First-principles data

F4MgMn (Cmmm) was studied in r2SCAN+U, at 300 K with vibrations, where its finite-temperature volume V at room temperature (r²SCAN+U, vibrations included) equals 12.17 A^3/atom.